Simulation summary

RhRu (R-3m) by DFT (PBEsol) → cell volume (hexagonal axes) 80.43 Å³, number of formula units Z 3
CrRe2 (P-3m1) by DFT (PBEsol) → volume of the unit cell (Z = 1) 41.11 Å³
chalcopyrite CuInSe2 by DFT (PBEsol) → unit-cell volume (16 atoms) 386.1 Å³
RuW2C2N (Amm2) by DFT (r2SCAN) → volume of the conventional unit cell 121.9 Å³, number of atoms in the cell 12
O3PbZr (Amm2) by SevenNet-0 (machine-learned potential) → unit cell volume 152.3 Å³, number of atoms in the cell 10
LiNaS (Pnma) by r2SCAN+rVV10 → volume of the conventional unit cell (12 atoms) 201.6 Å³
HfS4Zr (P2/m) by rev-vdW-DF2 → unit cell volume 134.1 Å³, number of formula units Z 1
ScTiW4 (F-43m) by r2SCAN+rVV10 → cell volume (24 atoms) 422.5 Å³, volume per atom 17.61 Å³
HfTa (Pm-3m) by DFT (PBE) → cell volume V 40.14 Å³, number of atoms in the cell 2, volume per atom 20.07 Å³
GeO2 (Pbcn) by DFT (r2SCAN) → unit cell volume 220.8 Å³, number of formula units Z 8
O4SiSn (P2) by DFT (PBE) → unit cell volume 285.0 Å³, number of formula units Z 3
HgSeTe4Zn4 (Cm) by Stillinger-Weber (force field) → conventional cell volume 562.5 Å³, number of formula units Z 2
Sr3HfMn2O9 (P4/mmm) by DFT (PBE) (remark: not the ground state) → cell volume V (Z = 1) 186.0 Å³, volume per atom 12.40 Å³
In5P2As3 (R3m) by SevenNet-l3i5 (machine-learned potential) → volume of the unit cell (hexagonal axes) 850.8 Å³, number of formula units Z 3
InW (Pm-3m) by PET-OMat-S (machine-learned potential) → cell volume 36.68 Å³, number of atoms in the cell 2
HLa6OPb2 (Fm-3m) by DFT (PBEsol) → cell volume (40 atoms) 1022 Å³
Ir5Si (Cmmm) by DFT (r2SCAN) → cell volume 166.7 Å³, number of formula units Z 2, volume per atom 13.89 Å³
ordered In0.4Al0.6As0.6Sb0.4 (R3m) by PET-OMat-S (machine-learned potential) → volume of the conventional unit cell (hexagonal axes) 850.7 Å³, number of atoms in the cell 30
CsCdSb (P4/nmm) by r2SCAN+rVV10 → cell volume 215.0 Å³, number of atoms in the cell 6, volume per atom 35.84 Å³
SnZrCl6 (R-3) by hybrid DFT (HSE06) → cell volume V (hexagonal axes, Z = 3) 701.5 Å³
Ga2InLaPt (F222) by MACE-MPA-0 (machine-learned potential) → cell volume 421.5 Å³, number of atoms in the cell 20
Au3InSn2 (P6/mmm) by DFT (PBEsol) → unit-cell volume (Z = 1) 140.9 Å³
CoNiPd2 (P-6m2) by EAM (force field) → unit cell volume 52.92 Å³, number of formula units Z 1
ordered In0.25Ga0.5Sc0.25N (P-42m) by DFT (PBEsol) → volume of the conventional unit cell (8 atoms) 104.2 Å³
LiMgO3Tl (Imm2) by DFT (PBEsol) → cell volume V (12 atoms) 133.2 Å³
NaMnCl3 (R-3) by r2SCAN+U+rVV10 → cell volume V (hexagonal axes, 30 atoms) 686.7 Å³, volume per atom 22.89 Å³
Mg2Pd6Te (P-62m) by DFT (r2SCAN) → volume of the unit cell 146.2 Å³, number of atoms in the cell 9
N3NbTaV (P3m1) by r2SCAN-L → volume of the conventional unit cell (Z = 1) 61.21 Å³
BiBrZn (Cmcm) by optPBE-vdW → unit cell volume (12 atoms) 402.2 Å³
Al2GaN4Sc (Pm) by DFT (PBEsol) → unit cell volume 92.69 Å³, number of formula units Z 1
I2La2Pb (P-3m1) by r2SCAN+rVV10 → conventional cell volume 203.0 Å³, number of atoms in the cell 5
Pb3Si5 (Pmm2) by HSE12s → unit-cell volume (8 atoms) 211.4 Å³